| compound | symmetry | case | theory | result |
|---|---|---|---|---|
| Eu-Ni-Ga compound EuNi2Ga3 | Cmcm | - | DFT-r2SCAN | Ga 4s orbital occupancy per atom 1.1; band center ε_4s − E_F of occupied Ga states -6.99 eV; Ga 4p orbital occupancy per atom 2.2; band center ε_4p − E_F of occupied Ga states -3.41 eV |
| Cr-Ir compound Cr3Ir7 | C2/m | - | DFT-r2SCAN | mean Bader effective charge Q_B of Cr 1.08 e; mean Bader effective charge Q_B of Ir -0.46 e |
| Cu2GeTeSe2 | Imm2 | - | DFT-r2SCAN | cell volume per atom 23.2 Å³ per atom |
| CuTcO4 (copper technetium oxide) | P2_1/c | - | DFT-r2SCAN | volumetric mass density 5.91 g/cc; energy above the convex hull of competing phases 99 meV atom⁻¹; E_coh per atom 4.77 eV per atom |
| Mn-Pt-Zn compound Mn2PtZn | F-43m | - | DFT-r2SCAN | DOS(E_F) 0.57 per eV per atom |
| MnGaTeO6 | C2/c | - | r²SCAN+U | phonon contribution to the Helmholtz free energy (T = 50 K) 74 meV atom⁻¹; phonon contribution to the Helmholtz free energy (T = 100 K) 73 meV atom⁻¹; phonon contribution to the Helmholtz free energy (T = 200 K) 67 meV atom⁻¹; phonon contribution to the Helmholtz free energy (T = 298 K) 53 meV atom⁻¹; phonon contribution to the Helmholtz free energy (T = 600 K) -22 meV atom⁻¹; phonon contribution to the Helmholtz free energy (T = 1000 K) -176 meV atom⁻¹ |
| MgTaIr2 | I4/mmm | - | DFT-r2SCAN | cell volume per atom 15.4 Å³ per atom |
| Tl3VSe4 (thallium vanadium selenide) | I-43m | bromine on the selenium site, optimal growth conditions for forming the defect | r²SCAN+rVV10 with HSE06 band edges | formation energy (charge +1, Fermi level at VBM) -0.51 eV; formation energy (charge 0, Fermi level at VBM) 0.89 eV |